## amorphous Al76Zr24 oxide
r2SCAN+rVV10 results
remark: a learned potential made the glass
Cahill-Pohl minimum thermal conductivity at 300 K: 1.3 W/(m K)
Cahill-Pohl minimum thermal conductivity at high temperature: 1.7 W/(m K)
longitudinal speed of sound: 7.22 km/s
transverse speed of sound: 3.89 km/s

## monoclinic FeCo4Ga [C2/m, monoclinic]
DFT-r2SCAN results
formation energy: -0.11 eV per atom

## Pd5GaSi [P4/mmm]
DFT-r2SCAN results
field gradient Vzz (Ga): -0.99 ×10²¹ V/m²
field gradient's asymmetry (Ga): 0.00
quadrupole coupling size (Ga): 4.09 MHz
highest NQR line (Ga): 2.04 MHz
field gradient Vzz (Si): -0.38 ×10²¹ V/m²
field gradient's asymmetry (Si): 0.00

## Ag5Au7 [C2/m]
DFT-r2SCAN results
unscreened plasma energy of free electrons: 7.56 eV
least unscreened plasma energy over polarisations: 7.43 eV
plasmonic quality −ε1/ε2 at 633 nm: 6.2
sunlight absorbed by an opaque piece: 17 %
daylight through a 10 nm film: 64 %
width of hyperbolic range: 0.00 eV